{"compound": "L21 ZrAu2In", "method": "LDA", "cell volume (16 atoms) [Å³]": 294.8}
{"compound": "CaCuAsF", "space_group": "P4/nmm", "method": "r²SCAN", "cell volume [Å³]": 130.7, "number of atoms in the cell": 8}
{"compound": "ScPdAu", "space_group": "I4mm", "method": "r2SCAN+SOC", "cell volume (6 atoms) [Å³]": 105.0, "volume per atom [Å³]": 17.49}
{"compound": "SrMg6Al2", "space_group": "P4/mmm", "method": "revTPSS", "cell volume (9 atoms) [Å³]": 217.9, "volume per atom [Å³]": 24.21}
{"compound": "Hf2GeSi3N8", "space_group": "Pm", "method": "PBEsol", "cell volume [Å³]": 176.0, "number of formula units Z": 1}
{"compound": "CdRhNiIn", "space_group": "F-43m", "method": "LDA", "cell volume (Z = 4) [Å³]": 241.0}
{"compound": "LiScPb2O6", "space_group": "R3", "method": "PBEsol", "cell volume (hexagonal axes) [Å³]": 375.9, "number of atoms in the cell": 30}
{"compound": "Cs7Au5O2", "space_group": "Immm", "method": "PBE", "cell volume (Z = 2) [Å³]": 1069}
{"compound": "Pb3HgS4", "space_group": "P4/mmm", "method": "PBEsol", "cell volume (Z = 1) [Å³]": 195.1}
{"compound": "zinc-blende silicon carbide", "method": "r²SCAN", "cell volume (8 atoms) [Å³]": 82.61}
{"compound": "Hg4SSe2Te", "space_group": "I-42m", "method": "PET-MAD-S 1.6+D3(BJ) (machine-learned potential)", "cell volume [Å³]": 474.0, "number of formula units Z": 2, "volume per atom [Å³]": 29.63}
{"compound": "fcc silver", "method": "r²SCAN", "cell volume (4 atoms) [Å³]": 69.15}
{"compound": "AgAuZnSiSe4", "space_group": "I-4", "method": "PET-MAD-S 1.6+D3(BJ) (machine-learned potential)", "cell volume (Z = 2) [Å³]": 374.6}
{"compound": "Ti5MnGa2", "space_group": "I4/mmm", "method": "r²SCAN", "cell volume [Å³]": 248.2, "number of formula units Z": 2, "volume per atom [Å³]": 15.51}
{"compound": "Na3Se4", "space_group": "P1", "method": "r2SCAN+rVV10", "cell volume (Z = 2) [Å³]": 353.9, "volume per atom [Å³]": 25.28}
{"compound": "In4GaP4Sb", "space_group": "Imm2", "method": "PBEsol", "cell volume [Å³]": 517.9, "number of formula units Z": 2}
{"compound": "Li2In2GeS6", "space_group": "Cc", "method": "rVV10", "cell volume [Å³]": 1013, "number of formula units Z": 4}
{"compound": "SnTiSSe3", "space_group": "Pm", "method": "rVV10", "cell volume [Å³]": 147.9, "number of atoms in the cell": 6}
{"compound": "Li2CaMgBr6", "space_group": "R3", "method": "HSE06", "cell volume (hexagonal axes, 30 atoms) [Å³]": 786.8, "volume per atom [Å³]": 26.23}
{"compound": "Li3AcI6", "space_group": "C2", "method": "r2SCAN+rVV10", "cell volume (Z = 2) [Å³]": 710.8}
{"compound": "Cs2Mo3O10", "space_group": "C2/c", "method": "r²SCAN", "cell volume [Å³]": 1171, "number of formula units Z": 4}
{"compound": "Sr2AgAuAsPO8", "space_group": "Amm2", "method": "HSE06", "cell volume [Å³]": 413.6, "number of atoms in the cell": 28}
{"compound": "AlB2P2Sb", "space_group": "P3m1", "method": "PBE", "cell volume (6 atoms) [Å³]": 102.1}
{"compound": "Sr3Ag2Zn2P4", "space_group": "P-3m1", "method": "r²SCAN", "cell volume [Å³]": 245.1, "number of atoms in the cell": 11}
{"compound": "Ta2Au", "space_group": "C2/m", "method": "r2SCAN+rVV10", "cell volume [Å³]": 210.8, "number of atoms in the cell": 12}
{"compound": "In3S4", "space_group": "C2/m", "method": "PBEsol", "cell volume [Å³]": 317.6, "number of formula units Z": 2}
{"compound": "wurtzite cadmium telluride", "method": "Stillinger-Weber (force field)", "cell volume [Å³]": 135.9, "number of atoms in the cell": 4}
{"compound": "Al24SnGe4TcO48", "space_group": "C2/m", "method": "r²SCAN", "cell volume (Z = 2) [Å³]": 1572, "volume per atom [Å³]": 10.08}
{"compound": "Zr4GaPbC2", "space_group": "P-6m2", "method": "PBEsol", "cell volume (8 atoms) [Å³]": 139.0, "volume per atom [Å³]": 17.37}
{"compound": "Sr2ZnS2F2", "space_group": "P-4m2", "method": "LDA", "cell volume [Å³]": 124.7, "number of atoms in the cell": 7}
{"compound": "Cs2Rb3KAt6", "space_group": "Cm", "method": "r²SCAN", "cell volume [Å³]": 1345, "number of formula units Z": 2}
{"compound": "CsNbO3 (cesium niobate)", "space_group": "R3m", "method": "r²SCAN", "cell volume (hexagonal axes) [Å³]": 230.8, "number of formula units Z": 3}